DFT results

crystal  symmetry  case  functional  result
Mn9Cu3Ga4  #123  -  r2SCAN  net magnetic moment 0.00 μB/atom
Rb3ReH8  #121  -  r2SCAN  field gradient Vzz (Re) 15.3 ×10²¹ V/m²; field gradient's asymmetry (Re) 0.00; quadrupole coupling size (Re) 715 MHz; highest NQR line (Re) 215 MHz
Si7C  I-42m  B substituting for C, 1 in 8  PET-OMAD-S (machine-learned potential)  substitution energy -0.33 eV
Fr2KScCl6  #225  at the lattice parameters of Fr2KAlCl6  AK13  onset of strong absorption (10 per μm) 5.052 eV; reflectance at 589 nm 5.965 %; refractive index at 589 nm 1.646; extinction coefficient at 589 nm 0.000; refractive index at 193 nm 1.255; extinction coefficient at 193 nm 0.672